{"formula": "BaZrN2", "sg": "P4/nmm", "case": "O on N's site, site 2c at 0.25 0.25 0.68, in the growth that favours it most", "xc": "r2SCAN with HSE06 band edges", "defect formation energy with E_F halfway between the VBM and CBM [eV]": -0.85}
{"formula": "ZnSbS3", "sg": "C2/m", "xc": "PET-MAD-S 1.6+D3(BJ) (machine-learned potential)", "remark": "without LO-TO splitting", "highest-frequency Γ mode without LO–TO splitting [cm⁻¹]": 353}
{"formula": "Sc2HfGaC", "sg": "P4/mmm", "xc": "r²SCAN", "electronic density of states N(E_F) with SO coupling [per eV per atom]": 0.36}
{"formula": "SnZnRhRu", "sg": "F-43m", "xc": "GGA-PBEsol", "density of states within about 0.2 eV of the Fermi energy [states/eV per atom]": 0.303, "mean magnitude of the group velocity on the Fermi surface [10⁵ m/s]": 7.427, "ν_H": 0.301, "polycrystalline longitudinal sound velocity [km s⁻¹]": 5.463, "transverse elastic wave velocity in the polycrystal [km s⁻¹]": 2.915, "elastic-constant Debye temperature T_D [K]": 395.9}
{"formula": "α-Zn3(PO4)2", "sg": "C2/c", "xc": "r²SCAN", "max. polar LO freq. [cm⁻¹]": 1185}
{"formula": "tetragonal InGaP2(001) [zincblende (100)]/cubic GaAs(100) heterointerface, lattice match 2", "xc": "r2SCAN+rVV10 with HSE06 band edges", "valence-band edge of InGaP2 above that of GaAs [eV]": -0.419, "conduction-band edge of InGaP2 above that of GaAs [eV]": 0.0556, "measured": "the interface of GaAs with Ga0.5In0.5P: conduction band offset 0.108 eV (Ga0.5In0.5P's edge is the higher, composition x about 0.5, internal photoemission); the interface of In0.5Ga0.5P with GaAs: valence band offset 0.24 eV (in size, capacitance profiling)"}
{"formula": "Cs3MnO3", "sg": "P-1", "xc": "r2SCAN+U", "average self-force constant of Cs [N/m]": 46, "average self-force constant of Mn [N/m]": 305, "average self-force constant of O [N/m]": 121}
{"formula": "Ca2PtAu3Ga4", "sg": "P-4m2", "xc": "r²SCAN", "imaginary dielectric function ε_2 (interband only) at 0.5 eV": 86, "imaginary dielectric function ε_2 (interband only) at 0.75 eV": 69, "imaginary dielectric function ε_2 (interband only) at 1 eV": 46, "imaginary dielectric function ε_2 (interband only) at 1.25 eV": 26, "imaginary dielectric function ε_2 (interband only) at 1.5 eV": 20, "imaginary dielectric function ε_2 (interband only) at 2 eV": 14}